First-principles data

RhZn2Ga (P63/mmc) was studied in r2SCAN, where its unscreened Drude plasma energy equals 6.10 eV, its lowest unscreened intraband plasma energy over electric-field directions equals 4.94 eV, its lowest plasmon energy ħω_pl equals 14.36 eV, its plasmonic figure of merit −ε′/ε″ at 633 nm equals 0.32, its solar absorptivity of the opaque material equals 37 % and its visible light transmission (VLT) through a 10 nm film equals 39 %. ReNaKCl6 (P-31c) was studied in r²SCAN+rVV10, where its electron mass m* in the basal (ab) plane equals 13 m₀ and its electron effective mass along c equals 28 m₀. Within r2SCAN, ScPdLaSe3 (P2_1/m) is found to have a computed band gap of 0.00 eV. Within r2SCAN, Ru3Sc3Ge2Si (P-62m) is found to have a closest Ru–Si contact distance of 2.41 Å, a closest Ru–Ge contact distance of 2.67 Å and a closest Sc–Ge contact distance of 2.72 Å. Within r²SCAN+rVV10, Bi3Pr4 (211) (I-43d) (terminated by half a plane of Pr, with Pr and Bi beneath) is found to have a mean E_surf of 1.00 J m-2 and a directionally averaged mean tensile surface stress f of 0.4 N/m. Within r2SCAN, KWO2F3 (Imma) is found to have an energy above the ground-state hull of 18 meV atom⁻¹, a cohesion energy of 5.22 eV per atom, a D_calc of 4.56 g/cm^3 and a SOC-corrected formation energy of -2.763 eV per atom. Within r2SCAN, Na3Ca4P3O15Te (P6_3) is found to have a sodium electric field gradient (V_zz) of 1.14 ×10²¹ V/m², an asymmetry parameter η of the Na EFG tensor of 0.66, a Na NQCC (absolute value) of 2.88 MHz, a highest ν_NQR(Na) of 1.54 MHz, a phosphorus electric field gradient (V_zz) of 1.27 ×10²¹ V/m² and an asymmetry parameter η of the P EFG tensor of 0.91. Al2Zn3Mg2 (C2/m) was studied in r2SCAN, where its V/N equals 16.7 Å³ per atom. Within r²SCAN+rVV10, P-6m2 ZrTe(10-10) on Fd-3m ZnRh2O4(100) is found to have a shortest nearest-neighbour distance across the interface of 1.93 Å and an interface dipole potential step ΔV of -0.60 eV. Within rVV10, CH3F (P2_1/c) is found to have a conduction-band effective mass of 1.07 m₀. Within PBEsol, CdZn2HgSeTe3 (Cm) (+2% biaxial strain in the (001) plane) is found to have a min. optical phonon freq. at Γ (imag. as negative) of 26.51 cm^-1. Within r²SCAN+U, Ca2NiMnCm2O8 (Cm) is found to have an energy above the ground-state hull of 34 meV atom⁻¹, a D_calc of 7.86 g/cm^3, a total magnetic moment of 0.00 μB per formula unit and a SOC-corrected formation energy of -2.829 eV per atom. Within HSE06+SOC, electrons in Cu2ZnSiTeSe3 (Cm) is found to have a peak relaxation-time-normalized power factor at 300 K of 3.4 ×10¹⁰ W/(m K² s), a peak relaxation-time-normalized power factor at 600 K of 13 ×10¹⁰ W/(m K² s) and a peak relaxation-time-normalized power factor at 900 K of 27 ×10¹⁰ W/(m K² s). K2Co3(SO4)3(OH)2·2H2O (Cmc2_1) was studied in HSE06, where its computed band gap equals 4.79 eV. Ir3Ni2Co3 (C2/m) was studied in r2SCAN (remark: metallic, and in good metals electrons carry most of the heat), where its Pugh ratio (K/G) equals 1.98, its longitudinal sound velocity equals 5.01 km s⁻¹, its speed of sound (transverse waves) equals 2.75 km s⁻¹, its Debye sound velocity v_D equals 3.07 km s⁻¹, its Debye temperature equals 396 K and its minimum lattice thermal conductivity equals 1.1 W/(m K). Within r2SCAN, PtLaSi2 (110) (Cmcm) is found to have a γ_surf of 1.33 J m-2. C11H12ClN3O (P-1) was studied in r²SCAN+rVV10, where its 24 component of the elastic stiffness tensor in Voigt notation equals 3.9 GPa, its 25 component of the elastic stiffness tensor in Voigt notation equals -2.7 GPa, its 26 component of the elastic stiffness tensor in Voigt notation equals 2.8 GPa, its 34 component of the elastic stiffness tensor in Voigt notation equals 2.3 GPa, its 35 component of the elastic stiffness tensor in Voigt notation equals -9.5 GPa and its 36 component of the elastic stiffness tensor in Voigt notation equals -0.6 GPa. AlRuZr (Cmcm) was studied in r2SCAN, where its imaginary part of the dielectric constant due to interband transitions at 3 eV equals 16 and its imaginary part of the dielectric constant due to interband transitions at 5 eV equals 9.8. FeMn3Si4 (R3) was studied in r²SCAN+SOC, where its magnetic hardness parameter √(K/(μ₀M_s²)) equals 0.77, its theoretical maximum energy product equals 164 kJ/m³ and its magnetization due to electron spin equals 0.91 T. A Schottky defect in rocksalt KF was studied in HSE06, where its energy of formation as dissociated, fully charged defects equals 2.29 eV. NaAg2AsO4 (I-42m) was studied in r2SCAN, where its number of electrons in occupied 4d states per Ag atom equals 9.9, its occupied Ag 4d band center relative to the valence band maximum equals -1.58 eV, its number of electrons in occupied 4s states per As atom equals 0.5, its occupied As 4s band center relative to the valence band maximum equals -8.95 eV, its number of electrons in occupied 4p states per As atom equals 1.2 and its occupied As 4p band center relative to the valence band maximum equals -5.41 eV. BaMo2O5(SeO3)2 (Cmc21) was studied in r2SCAN, where its ε_s equals 14.1. MnNb2Hf (Immm) was studied in r2SCAN, where its N(E_F) including spin-orbit coupling equals 0.70 per eV per atom and its SOC-corrected cohesive energy equals 5.45 eV per atom. NiNb4P (P4/mcc) was studied in r2SCAN, where its single-axis rms displacement u_rms (Nb, 298 K) equals 0.062 Å, its single-axis rms displacement u_rms (Ni, 298 K) equals 0.060 Å and its single-axis rms displacement u_rms (P, 298 K) equals 0.065 Å. SnPd8Te2 (Cm) was studied in r2SCAN, where its N(E_F) including spin-orbit coupling equals 0.36 per eV per atom. Holes in CsAsF6 (R-3) was studied in r²SCAN+SOC (remark: The holes are so heavy that they may hop rather than move in bands, which the calculation assumes), where its peak relaxation-time-normalized power factor at 300 K equals 4.1 ×10¹⁰ W/(m K² s), its peak relaxation-time-normalized power factor at 600 K equals 3.9 ×10¹⁰ W/(m K² s) and its peak relaxation-time-normalized power factor at 900 K equals 3.2 ×10¹⁰ W/(m K² s). Within HSE06+SOC, hole-type charge carriers in InLa3O6 (Cmc2_1) is found to have a peak relaxation-time-normalized power factor at 300 K of 8.7 ×10¹⁰ W/(m K² s), a peak relaxation-time-normalized power factor at 600 K of 13 ×10¹⁰ W/(m K² s) and a peak relaxation-time-normalized power factor at 900 K of 15 ×10¹⁰ W/(m K² s). AlGa2InAs4 (Pmm2) (biaxially strained by +0.8% in the (100) plane) was studied in SOGGA, where its min. optical phonon freq. at Γ (imag. as negative) equals 50.03 cm^-1. Y3P2 (R-3m) was studied in MACE-MPA-0 (machine-learned potential), where its modulus of rigidity (Hill average) equals 29.98 GPa, its Young's modulus E in the Hill approximation equals 78.44 GPa, its second-order elastic constant C11 equals 123.5 GPa, its second-order elastic constant C12 equals 39.25 GPa, its second-order elastic constant C13 equals 44.91 GPa and its second-order elastic constant C33 equals 108.2 GPa. Mg14ZrSn (P-6m2) was studied in r2SCAN, where its imaginary part of the dielectric constant due to interband transitions at 0.5 eV equals 125, its imaginary part of the dielectric constant due to interband transitions at 0.75 eV equals 94, its imaginary part of the dielectric constant due to interband transitions at 1 eV equals 70, its imaginary part of the dielectric constant due to interband transitions at 1.25 eV equals 51, its imaginary part of the dielectric constant due to interband transitions at 1.5 eV equals 39 and its imaginary part of the dielectric constant due to interband transitions at 2 eV equals 21. Within CAM-B3LYP, TaLaMg2O6 (R-3) is found to have a min. optical phonon freq. at Γ (imag. as negative) of 82.71 cm^-1. Within HISS, Sn2ZrHfSe4Te4 (C2/m) (remark: doubtful: it includes the strain energy of another functional's geometry) is found to have a ΔE_mix vs. P-3m1 HfSnSe2Te2 and P-3m1 ZrSnSe2Te2 of 0.057 meV atom⁻¹.